CeCu2Si2 (I4/mmm, No. 139) / DFT (r2SCAN) / Fermi-level density of states: 0.42 per eV per atom
TiVN2 (R-3m, No. 166) / DFT (r2SCAN) / shear elastic modulus: 192 GPa / tensile modulus: 467 GPa